Calculated properties

Bi2PtY5 (Pnma, no. 62)
functional: r2SCAN+rVV10
Bi 6p PDOS per atom integrated over occupied states: 3.8
occupied Bi 6p band centre relative to EF: -3.09 eV

Na2SiO3 (Cmc21)
functional: r²SCAN
elastic shear modulus: 37.5 GPa
E-modulus: 95.2 GPa
Poisson ratio: 0.27
D_calc: 2.65 g/cm^3
hydrostatic bulk modulus: 68.7 GPa
A^U: 0.68
expt.: density = 2.61 g/cm³ (orthorhombic, 293 K)